RbBaSrO6Br [R3m, rhombohedral] | hybrid DFT (HSE06) | calculated band gap E_g 2.77 eV
Ti2W10Al3Cu [Fmm2, orthorhombic], (001) plane strained biaxially by +3% | HISS | calculated band gap E_g 0.00 eV